Simulation summary

RbKCsRhH6 (P3m1)
functional: PET-OMAD-S (machine-learned potential)
volume of the conventional unit cell: 220.6 Å³
number of formula units Z: 1
volume per atom: 22.06 Å³